Task: estimate the r2SCAN result for B2GeMgO6 [R-3] (4 GPa).
Answer: optical transition energy (median) 13.04 eV